DFT results

- PbTl2Ca7N2 (No. 65): r²SCAN Fermi-level density of states 0.39 per eV per atom
- LaIr2Si (Cmcm): r²SCAN Fermi-level density of states 0.40 per eV per atom
- Ni12SnGe3 (P4/mmm): r²SCAN Fermi-level density of states 0.44 per eV per atom
- K5(CN2)3 (Im-3m): r²SCAN Fermi-level density of states 0.82 per eV per atom